[r2SCAN+rVV10 with HSE06 band edges] GeAsSe(001)/SiC(100) [F-43m] junction: VBO (GeAsSe − SiC) = 0.93 eV, CBO (GeAsSe − SiC) = 0.98 eV
[DFT (r2SCAN)] Mg4IrBi (C2/c): L* value = 73, CIE a* = 2, b* = -2, metric chroma C*_ab = 3
[DFT (r2SCAN)] TlTa(PO₄)₂ (P-3m1): number of electrons in occupied 6s states per Tl atom = 2.0, occupied Tl 6s band centre relative to the VBM = -1.92 eV, number of electrons in occupied 6p states per Tl atom = 0.3, occupied Tl 6p band centre relative to the VBM = -2.46 eV, number of electrons in occupied 5d states per Ta atom = 2.4, occupied Ta 5d band centre relative to the VBM = -5.15 eV
[HSEsol] Mo₃WO₁₂ (Cm), biaxially strained by +2% in the (001) plane: calculated direct band gap = 3.249 eV
[rev-vdW-DF2] InAl3S4 (P63mc), +3% biaxial strain in the (0001) plane, other dimensions held: calculated band gap = 1.3 eV
[r2SCAN+U] FeVO₄ (Cmcm), (0 1 0) surface, top layer half a plane of Fe, then 2 O: average surface stress (f_xx + f_yy)/2 (positive in tension) = -2.3 N/m
[DFT (r2SCAN)] IrSi₃P₂ (P1) (remark: signs depend on the cell's orientation): piezoelectric modulus e31 = -0.04 C/m², piezoelectric modulus e32 = -0.01 C/m², piezoelectric modulus e33 = -0.09 C/m², piezoelectric modulus e34 = 0.00 C/m², piezoelectric modulus e35 = -0.06 C/m², piezoelectric modulus e36 = -0.02 C/m²
[an estimate of Ce³⁺'s light (r2SCAN+U ΔSCF and a learned potential's force constants)] BaGa2Se4 (Cccm): estimated Ce³⁺ Stokes shift = 0.08 eV, predicted full width at half maximum of each of the two Ce³⁺ emission sub-bands at 300 K = 106 meV
[DFT (PBEsol)] IrRhPt₄Al₄ (C2/m): DOS within ~0.4 eV of E_F = 0.236 states/eV per atom, Voigt–Reuss–Hill shear modulus = 82.49 GPa, VRH-averaged elastic modulus E = 217.1 GPa, highest phonon frequency at q = 0 for the cell used in the calculation = 405.4 1/cm, enthalpy of mixing ΔH_mix from the P-3m1 end members RhPt₂Al₂ and IrPt₂Al₂ = 0.215 meV/atom, VRH Poisson's ratio = 0.316
[DFT (r2SCAN)] MgCN₂ (Pnma): shortest C–N bond length = 1.22 Å, shortest Mg–N bond length = 2.18 Å
[DFT (r2SCAN)] Cu₂AuPS₄ (I-42m), (0 0 1) surface, top layer half a plane of Cu, then 2 S: average surface stress (f_xx + f_yy)/2 (positive in tension) = -0.1 N/m
[r2SCAN+SOC] La2Zn5In3 (P-4m2): average volume per atom = 22 Å³/atom
[DFT (r2SCAN)] Ag₄HgGe₂S₇ (Cc): shear modulus G = 14 GPa, modulus of elasticity = 39 GPa
[DFT (PBEsol)] Fe4Ir (I4/m), -2.4% biaxial strain in the (100) plane (remark: doubtful): strain energy = 14.30 meV/atom
[r2SCAN+U] BiMgCo₃O₈ (R-3m): electron effective mass in the ab plane = 0.94 m₀, effective mass of electrons along the crystallographic c axis = 1.5 m₀
[hybrid DFT (HSE06)] ErSeI (Pmmn), mobile holes (h⁺): (S²σ/τ)_max at T = 300 K = 14 ×10¹⁰ W/(m K² s), (S²σ/τ)_max at T = 600 K = 33 ×10¹⁰ W/(m K² s), (S²σ/τ)_max at T = 900 K = 52 ×10¹⁰ W/(m K² s)